Formula  Space group  Method  Result
InAlPSb  R3m  r²SCAN  unit cell volume (hexagonal axes) 328.4 Å³; number of formula units Z 3
Cd2Cu5S7  R3m  GGA-PBEsol  conventional cell volume (hexagonal axes) 790.2 Å³; number of atoms in the cell 42
MgLaAgP2  Cm  PET-OMAD-S (machine-learned potential)  unit cell volume 212.9 Å³; number of atoms in the cell 10
AgTlGeBr6  P312  BLYP  volume of the conventional unit cell 335.9 Å³; number of formula units Z 1
Ca3Cu2Zn2P4  P-3m1  GGA-PBEsol  unit cell volume 200.5 Å³; number of atoms in the cell 11
ZrTi2Nb2N5  I4mm  GGA-PBEsol  cell volume (20 atoms) 207.2 Å³
molybdenum (Mo)  -  SCAN  unit cell volume (2 atoms) 31.12 Å³
NaTiSSe  Pmm2  SevenNet-0 (machine-learned potential)  unit cell volume 107.8 Å³; number of formula units Z 1; volume per atom 26.95 Å³
BiSb5Se6  P3m1  PBE+D3(BJ)  unit cell volume (Z = 1) 326.7 Å³; volume per atom 27.22 Å³
CaZr2Co2  I4/mmm  PET-OMat-S (machine-learned potential)  unit cell volume (Z = 2) 201.5 Å³
FeHgSn2  P1  r²SCAN  unit cell volume 2190 Å³; number of formula units Z 20; volume per atom 27.37 Å³
fergusonite lutetium niobate  -  r²SCAN  cell volume (Z = 4) 284.6 Å³